[r²SCAN+rVV10 with HSE06 band edges] bcc W(110)/ScAlN2(110) [wurtzite (10-10)] interface (remark: this method failed a lab check: a barrier's change between two metals on one substrate): electron barrier = 1.84 eV, hole barrier = 2.36 eV
[r²SCAN+rVV10 with HSE06 band edges] R-3m PtCoO2(0001) on Fm-3m Li2Te(111) (remark: this method failed a lab check: a barrier's change between two metals on one substrate): electron barrier = 0.907 eV, hole barrier = 2.01 eV
[r²SCAN with hybrid band edges] film of Al0.8Hf0.2O0.97N0.42 on GaN (remark: a learned potential made the glass; this method failed a lab check: barrier for electrons): electron barrier = 1.69 eV
[r²SCAN+rVV10 with HSE06 band edges] 1T'-MoTe2(001)/AlGaN2(010) [wurtzite (10-10)] interface (remark: this method failed a lab check: a barrier's change between two metals on one substrate): electron barrier = 2.41 eV, hole barrier = 1.98 eV
[r²SCAN+rVV10 with HSE06 band edges] Ni(001)–InTaO4(010) interface: electron barrier = 2.04 eV
[r²SCAN+rVV10 with HSE06 band edges] Al(100)/LiH(100) interface (remark: this method failed a lab check: a barrier's change between two metals on one substrate): electron barrier = 1.85 eV, hole barrier = 2.12 eV
[r²SCAN with hybrid band edges] film of Ge0.8Sc0.2O1.9 on GaN (remark: a learned potential made the glass; this method failed a lab check: barrier for electrons): electron barrier = 1.082 eV
[r²SCAN+rVV10 with HSE06 band edges] La(001)–YOF(0001) interface: electron barrier = 1.46 eV
[r²SCAN+rVV10 with HSE06 band edges] Rh(111)–LiGaO2(010) interface: electron barrier = 1.90 eV
[r²SCAN+rVV10 with HSE06 band edges] Nb(111)/SrIn2P2(0001) interface (remark: this method failed a lab check: a barrier's change between two metals on one substrate): electron barrier = 0.576 eV, hole barrier = 0.427 eV
[r²SCAN with HSE06 band edges] HfSi on a Si(111) substrate, with Pt segregated at the interface (remark: this method failed its lab check): electron barrier = 0.27 eV, hole barrier = 0.85 eV
[r²SCAN+rVV10 with HSE06 band edges] Mo(110)/MoSSe monolayer (Se side down) junction (remark: this method failed a lab check: a barrier's change between two contacts, against spectra): electron barrier = 0.867 eV, hole barrier = 1.08 eV
[r²SCAN with HSE06 band edges] NbNi3 on Cd2SeTe(001) (remark: this method failed its lab check): electron barrier = -0.01 eV, hole barrier = 1.11 eV
[r²SCAN+rVV10 with HSE06 band edges] Ag(111)/Bi4O7(110) interface (remark: this method failed a lab check: a barrier's change between two metals on one substrate): electron barrier = 0.618 eV, hole barrier = 1.47 eV
[r²SCAN+rVV10 with HSE06 band edges] CaTi2O4(001)/RbErO2(0001) interface (remark: this method failed a lab check: a barrier's change between two metals on one substrate; 4f levels left out): electron barrier = 4.40 eV, hole barrier = 0.69 eV
[r²SCAN+rVV10 with HSE06 band edges] Ca(100)/WO3(001) interface (remark: this method failed a lab check: a barrier's change between two metals on one substrate): electron barrier = -0.920 eV, hole barrier = 2.58 eV